Simulation summary

Within DFT (r2SCAN), Sr2BN2Cl (space group Pnma, no. 62) is found to have a rms displacement along one axis at 298 K (Sr) of 0.104 Å, a rms displacement along one axis at 298 K (B) of 0.099 Å, a rms displacement along one axis at 298 K (N) of 0.112 Å and a rms displacement along one axis at 298 K (Cl) of 0.119 Å.